DFT results

Task: estimate the TM result for MgLuPdAg (space group F-43m).
Answer: density of states N(E) averaged over approximately E_F ± 0.2 eV 0.599 states/eV per atom and ⟨v_F⟩ 6.648 10⁵ m/s

Q: What does r²SCAN give for B2 RuAl (space group Pm-3m) (-0.5% biaxial strain in the (110) plane)?
A: The density of states N(E) averaged over approximately E_F ± 0.2 eV is 0.753 states/eV per atom, the ⟨v_F⟩ is 5.845 10⁵ m/s, the unscreened plasma energy averaged over polarisation directions is 8.022 eV, the orientation-averaged ρλ product is 5.576 10⁻¹⁶ Ω m², the E_strained − E_unstrained is 0.878 meV/atom and the mean biaxial stress (tension positive) is -2.199 GPa.

Q: What does HSE06 give for niobium (Nb)?
A: The density of states N(E) averaged over approximately E_F ± 0.2 eV is 1.244 states/eV per atom and the ⟨v_F⟩ is 6.750 10⁵ m/s.

Task: estimate the TM result for BaPt3B (space group #99).
Answer: density of states N(E) averaged over approximately E_F ± 0.2 eV 0.452 states/eV per atom

Task: estimate the SCAN result for TaTiW (space group Imma) (on the lattice of ZrTiW).
Answer: density of states N(E) averaged over approximately E_F ± 0.2 eV 0.965 states/eV per atom

Q: What does MS-B86bl give for Pd6AuIn2 (space group #12)?
A: The density of states N(E) averaged over approximately E_F ± 0.2 eV is 0.428 states/eV per atom.

Q: What does GGA-PBEsol give for MnAg2AuS4 (space group I-42m) (+1% biaxial strain in the (001) plane, other dimensions held)?
A: The density of states N(E) averaged over approximately E_F ± 0.2 eV is 0.390 states/eV per atom, the near-E_F spin polarization is 68.79 %, the highest spin moment of any atom is 2.054 μ_B, the E_strained − E_unstrained is 2.065 meV/atom and the mean biaxial stress (tension positive) is 1.575 GPa.

Q: What does GGA-PBEsol give for Ti3WCN (space group #44)?
A: The density of states N(E) averaged over approximately E_F ± 0.2 eV is 0.438 states/eV per atom, the isotropic shear modulus μ (Hill approximation) is 110.0 GPa, the modulus of elasticity (Hill average) is 280.4 GPa, the unscreened plasma energy averaged over polarisation directions is 3.302 eV, the orientation-averaged ρλ product is 16.86 10⁻¹⁶ Ω m² and the Voigt-Reuss-Hill Poisson ratio ν_VRH is 0.275.

Task: estimate the r²SCAN result for L12 CrPt3.
Answer: density of states N(E) averaged over approximately E_F ± 0.2 eV 1.220 states/eV per atom, ⟨v_F⟩ 3.386 10⁵ m/s, near-E_F spin polarization 50.63 % and highest spin moment of any atom 3.178 μ_B
Measurements on it find an ordered moment of 2.22 μB (for Cr, 300 K, ordered alloy).

Task: estimate the r²SCAN result for MgPd5Sn (space group P4/mmm).
Answer: density of states N(E) averaged over approximately E_F ± 0.2 eV 0.523 states/eV per atom, isotropic shear modulus μ (Hill approximation) 38.78 GPa, modulus of elasticity (Hill average) 106.2 GPa, elastic stiffness constant C11 165.7 GPa, elastic stiffness constant C12 103.5 GPa and elastic stiffness constant C13 130.5 GPa

Task: estimate the AM05 result for TiNiGe (space group #187).
Answer: density of states N(E) averaged over approximately E_F ± 0.2 eV 0.690 states/eV per atom and ⟨v_F⟩ 2.915 10⁵ m/s

Task: estimate the GGA-PBEsol result for SrMgIn2Zn2 (space group #164) (constrained to the SrMgAg2Zn2 lattice).
Answer: density of states N(E) averaged over approximately E_F ± 0.2 eV 0.362 states/eV per atom, unscreened plasma energy averaged over polarisation directions 5.138 eV, Drude plasma frequency for light polarized in the basal plane 5.272 eV, ω_p ∥ c 4.858 eV, orientation-averaged ρλ product 15.94 10⁻¹⁶ Ω m² and ρλ figure of merit for basal-plane transport 15.03 10⁻¹⁶ Ω m²

Task: estimate the r²SCAN result for Sr2Zn3Al (space group #187) (+1% equibiaxial strain in (11-20)).
Answer: density of states N(E) averaged over approximately E_F ± 0.2 eV 0.605 states/eV per atom

Task: estimate the r2SCAN+SOC result for Hf2Cu2AlSiAs2 (space group #115).
Answer: density of states N(E) averaged over approximately E_F ± 0.2 eV 0.225 states/eV per atom

Q: What does GGA-PBEsol give for V3WAl2C2 (space group P3m1)?
A: The density of states N(E) averaged over approximately E_F ± 0.2 eV is 0.535 states/eV per atom, the isotropic shear modulus μ (Hill approximation) is 139.3 GPa, the modulus of elasticity (Hill average) is 336.7 GPa, the elastic stiffness constant C11 is 365.6 GPa, the elastic stiffness constant C12 is 77.93 GPa and the elastic stiffness constant C13 is 127.5 GPa.

Task: estimate the LDA result for HfTaSi (space group #129).
Answer: density of states N(E) averaged over approximately E_F ± 0.2 eV 0.411 states/eV per atom

Q: What does LDA give for Sc2PdCu (space group P4/mmm)?
A: The density of states N(E) averaged over approximately E_F ± 0.2 eV is 0.734 states/eV per atom and the ⟨v_F⟩ is 4.754 10⁵ m/s.

Task: estimate the GGA-PBEsol result for Au3Ag4Si (space group #123) (external pressure of 9 GPa).
Answer: density of states N(E) averaged over approximately E_F ± 0.2 eV 0.277 states/eV per atom

Q: What does GGA-PBEsol give for LaCo4Si (space group #65)?
A: The density of states N(E) averaged over approximately E_F ± 0.2 eV is 1.589 states/eV per atom, the near-E_F spin polarization is -70.36 % and the highest spin moment of any atom is 0.906 μ_B.

Q: What does HSE06 give for MnCo3Pd (space group Imm2) (remark: doubtful: the cell isn't fully relaxed)?
A: The density of states N(E) averaged over approximately E_F ± 0.2 eV is 0.287 states/eV per atom, the near-E_F spin polarization is -27.39 % and the highest spin moment of any atom is 3.909 μ_B.

Q: What does r²SCAN give for BaPt3Si (space group #129)?
A: The density of states N(E) averaged over approximately E_F ± 0.2 eV is 0.216 states/eV per atom, the isotropic shear modulus μ (Hill approximation) is 49.59 GPa, the modulus of elasticity (Hill average) is 131.5 GPa, the elastic stiffness constant C11 is 185.6 GPa, the elastic stiffness constant C12 is 72.38 GPa and the elastic stiffness constant C13 is 109.7 GPa.

Q: What does vdW-DF3-opt1 give for Hf5ZrGa2N2 (space group #38)?
A: The density of states N(E) averaged over approximately E_F ± 0.2 eV is 0.513 states/eV per atom.

Task: estimate the GGA-PBEsol result for Pt4BSi (space group C2/m).
Answer: density of states N(E) averaged over approximately E_F ± 0.2 eV 0.144 states/eV per atom

Q: What does HSE06 give for In3AlN2P2 (space group #8) (constrained to the In3AlN2As2 lattice)?
A: The density of states N(E) averaged over approximately E_F ± 0.2 eV is 0.060 states/eV per atom.